Formula  Space group  Method  Result
YMnCo₄  F-43m  OFR2  unit cell volume 321.8 Å³; number of atoms in the cell 24
CaCu₉Cd₂  P4/mbm  PET-OMat-S (machine-learned potential)  cell volume V 357.9 Å³; number of formula units Z 2